We ran r²SCAN + SOC on VNi7 (Fm-3m, no. 225) and found that its orbital moment μL of V for spins parallel to the a axis is -0.012 Bohr magnetons.
We ran r²SCAN + SOC on Zr2MoCo (P4/mmm, no. 123) and found that its mL(Co) with spins along the c direction is 0.056 Bohr magnetons and its orbital moment μL of Co for spins parallel to the a axis is 0.055 Bohr magnetons.
When Zr6CrAl2 (P-62m) is calculated with r²SCAN + SOC, the orbital magnetic moment of chromium with spins along [210] is -0.032 Bohr magnetons and the Cr orbital magnetic moment (spin quantization axis along b) is -0.033 Bohr magnetons.